compound  space group  system  method  remark  result
ZrIr3/GaN(0001) stack  -  -  r2SCAN with HSE06 band edges  this method failed its lab check  electron Schottky barrier 1.52 eV; hole Schottky barrier 1.63 eV
InZr7  Fm-3m, no. 225  -  r2SCAN  -  Zr 4d contribution to N(E_F) in states per eV per Zr atom 1.21; In 5s contribution to N(E_F) in states per eV per In atom 0.014; In 5p contribution to N(E_F) in states per eV per In atom 0.24
KZrHP2O8  P2/c, no. 13  chlorine replacing oxygen (ClO), site 4g at 0.25 0.29 0.21  r2SCAN with HSE06 band edges  -  transition level (-/+) above E_v 4.39 eV; transition level (-/+) below E_c 1.79 eV
B2 RuV  Pm-3m, no. 221  -  r2SCAN  -  density ρ 9.38 g/cm^3; decomposition energy (negative if stable) 16 meV atom⁻¹; cohesive energy (E_coh) 5.80 eV atom⁻¹; N(E_F) 0.97 per eV per atom
amorphous LaAlO3  -  Cl on O's site  HSE06  this method missed its lab check; a learned potential made the glass; only 2 of 6 sites gave a value  trap level σ over sites (vertical transition 0 → +1, energies from E_v) 0.86 eV
hexagonal Ga2S3  -  oxygen replacing sulfur (OS), site 6a at 0.01 0.67 0.71  r2SCAN with HSE06 band edges  -  photoluminescence linewidth at 300 K for recombination of a conduction-band electron with the defect in charge state +1 0.40 eV
RhFeCuS4  P4_122, no. 91  -  HSE06  -  theoretical band gap E_g 0.2 eV
Ba6Pt2As  C2/m  -  r2SCAN+rVV10  -  ρλ product along the least favorable axis 81.1 ×10⁻¹⁶ Ω m²; spin polarization of the current 17 %
Zn3Pt2NiY3  P-62m, no. 189  -  r2SCAN  -  average QTAIM charge of Y 1.71 e; average QTAIM charge of Ni -0.93 e; average QTAIM charge of Pt -1.84 e; average QTAIM charge of Zn -0.18 e
Al8CuIr2  Immm, no. 71  -  r2SCAN  -  density of states at the Fermi level with spin-orbit coupling 0.18 per eV per atom; binding energy per atom relative to free atoms (SOC included) 4.63 eV atom⁻¹
simmonsite AlLiNa2F6  -  -  r2SCAN+rVV10  -  shear modulus G 39 GPa; E 98 GPa
Nb3TeCl7  P-3m1, no. 164  electron carriers  HSE06 with spin–orbit coupling  The electrons are so heavy that they may hop rather than move in bands, which the calculation assumes  thermopower S with 1e+18 carriers/cm³ at 900 K -777 μV/K; thermopower S with 1e+19 carriers/cm³ at 900 K -590 μV/K; thermopower S with 1e+20 carriers/cm³ at 900 K -391 μV/K; thermopower S with 1e+21 carriers/cm³ at 900 K -185 μV/K
PtGeO4  P2/m, no. 10  -  HSE06  -  theoretical E_g^dir 1.42 eV
RbTlMnCl4  P21/m  -  r2SCAN+U+rVV10 shifted to the HSE06 gap  -  static refractive index n(0) 1.78; ε_∞ 3.16; real part of the complex refractive index at 589 nm 1.81; long-wavelength Δn 0.037; double refraction for 589 nm light 0.042; Abbe's number 31
PdNi3V2  Pmm2, no. 25  -  PBEsol  -  transverse sound velocity v_t of the polycrystalline aggregate 3.158 km/s; θ_D from the mean sound velocity 463.3 K
C26H40O2  P-1, no. 2  -  r2SCAN+rVV10  -  shear modulus G 5.9 GPa; E 15.5 GPa; ν 0.32; density ρ 1.21 g/cm^3; incompressibility K 10.8 GPa; universal anisotropy index A^U 8.0
MgIn2S4  Imma  -  HSE06  -  theoretical band gap E_g 2.0 eV
CsLuFeSe3  P21/m  -  r2SCAN+rVV10  -  net magnetic moment μ 0.0 μB/atom
MgBi2Se4  R-3m, no. 166  electron carriers  HSE06 with spin–orbit coupling  -  thermopower S with 1e+18 carriers/cm³ at 600 K -384 μV/K; thermopower S with 1e+19 carriers/cm³ at 600 K -204 μV/K; thermopower S with 1e+20 carriers/cm³ at 600 K -71 μV/K
Zn2Pd5ScCa2  P4/mbm, no. 127  -  r2SCAN  -  plasma frequency ω_p 3.90 eV; √⟨v_F²⟩ 5.46 ×10⁵ m/s; ρ·λ 18.8 ×10⁻¹⁶ Ω m²; lowest free-carrier plasma energy 3.30 eV; plasma frequency along the direction where it is highest 4.89 eV; resistivity–mean free path product along the best axis 12.9 ×10⁻¹⁶ Ω m²
Sr4CrTaO8  Cmmm  -  r2SCAN+U  -  convex hull distance ΔE_hull 0.0 meV atom⁻¹; density ρ 6.07 g/cm^3; formation energy with SOC -3.178 eV atom⁻¹
SiO2(110) [I-42d] with a RuAl(111) [Pm-3m] overlayer  -  -  r2SCAN+rVV10  -  shortest interatomic distance across the interface 1.76 Å
chalcopyrite SnMgP2  -  -  r2SCAN+rVV10  -  K_0 64 GPa
Ge4SeSTe2  Pm, no. 6  1 + 1 superlattice  rev-vdW-DF2  doubtful: the gap is so narrow that the bands may be inverted  electron effective mass 0.17 mₑ
RhNaCl6  R-3, no. 148  -  r2SCAN  -  formation energy from the elements -0.8 eV atom⁻¹
YFe4Al  F-43m  -  r2SCAN  -  d ln μ/d ln V of the magnetic moment μ 1.05; incompressibility K 86.5 GPa
Pd5Rh  P4/mmm, no. 123  -3% biaxial strain in the (100) plane  r2SCAN+D3(BJ)-ATM  -  density of states N(E) averaged over approximately E_F ± 0.2 eV 1.730 states/eV per atom; energy difference ΔE with respect to the unstrained lattice 22.25 meV atom⁻¹; mean in-plane stress σ_∥ (positive = tensile) -7.851 GPa
NiTmSi2  Cmcm, no. 63  -  r2SCAN  -  imaginary part of the interband dielectric function at 0.5 eV 45; imaginary part of the interband dielectric function at 0.75 eV 25; imaginary part of the interband dielectric function at 1 eV 18; imaginary part of the interband dielectric function at 1.25 eV 15; imaginary part of the interband dielectric function at 1.5 eV 16; imaginary part of the interband dielectric function at 2 eV 17
ZnHg2CdTe4  P-42m, no. 111  gallium replacing zinc (GaZn), 1 in 4  LDA  doubtful: it includes the strain energy of another functional's geometry  energy of substitution 0.5 eV
CdNi4Ce  F-43m, no. 216  -  r2SCAN  -  incompressibility K 147 GPa
InHCl  Immm  on the lattice of InHBr  HSE06  -  theoretical minimum direct band gap 2.681 eV
Ru2Ta6Ti  C2/m, no. 12  -  r2SCAN  -  plasma frequency ω_p 4.83 eV; √⟨v_F²⟩ 4.97 ×10⁵ m/s; ρ·λ 11.2 ×10⁻¹⁶ Ω m²; lowest free-carrier plasma energy 4.03 eV; plasma frequency along the direction where it is highest 5.87 eV; resistivity–mean free path product along the best axis 7.39 ×10⁻¹⁶ Ω m²